Q: What does MACE-MPA-0 (machine-learned potential) give for ZnCdSn2O6 (R3)?
A: The conventional cell volume (hexagonal axes) is 379.7 Å³ and the number of atoms in the cell is 30.

Q: What does SCAN+rVV10 give for Hf₂ZnN (P6₃/mmc, hexagonal)?
A: The conventional cell volume is 120.7 Å³ and the number of formula units Z is 2.

Task: estimate the r2SCAN result for Sc₃Ir₄In (R3̄m, rhombohedral).
Answer: conventional cell volume (hexagonal axes) 396.7 Å³ and number of atoms in the cell 24

Q: What does r2SCAN give for Cs₃IO₅ (Cmcm, orthorhombic)?
A: The conventional cell volume (Z = 4) is 797.0 Å³ and the volume per atom is 22.14 Å³.

Q: What does r2SCAN give for rock-salt TaC?
A: The conventional cell volume (8 atoms) is 88.88 Å³ and the volume per atom is 11.11 Å³.

Q: What does PBEsol give for ZrGaAl₂ (I4/mmm, tetragonal)?
A: The conventional cell volume is 137.7 Å³ and the number of atoms in the cell is 8.

Task: estimate the r2SCAN result for MgNiPd₂ (P4/mmm, tetragonal).
Answer: conventional cell volume 56.08 Å³ and number of formula units Z 1

Task: estimate the r2SCAN result for KSiAsTe (Pca21).
Answer: conventional cell volume 501.8 Å³, number of formula units Z 4 and volume per atom 31.36 Å³

Q: What does PBE give for TaNbN₂ (Pmm2, orthorhombic)?
A: The conventional cell volume (4 atoms) is 43.76 Å³ and the volume per atom is 10.94 Å³.

Task: estimate the rev-vdW-DF2 result for BaSiN₂ (P6̄m2, hexagonal).
Answer: conventional cell volume (Z = 1) 91.27 Å³ and volume per atom 22.82 Å³

Task: estimate the r2SCAN result for SnB3O6 (Pa-3).
Answer: conventional cell volume 1164 Å³ and number of formula units Z 8

Q: What does r2SCAN give for AlMo (Cmmm, orthorhombic)?
A: The conventional cell volume (4 atoms) is 60.44 Å³.

Task: estimate the r2SCAN result for CsSi₈H (P2₁/m, monoclinic).
Answer: conventional cell volume 428.0 Å³, number of atoms in the cell 20 and volume per atom 21.40 Å³

Q: What does r2SCAN give for beta-AgI (P6₃mc, hexagonal)?
A: The conventional cell volume (Z = 2) is 142.2 Å³.

Q: What does LDA give for Ni4GeSi (P4/mmm)?
A: The conventional cell volume is 73.88 Å³, the number of atoms in the cell is 6 and the volume per atom is 12.31 Å³.

Task: estimate the LDA result for Na₂V₃S₆Te (P6̄2m, hexagonal).
Answer: conventional cell volume 213.1 Å³, number of formula units Z 1 and volume per atom 17.76 Å³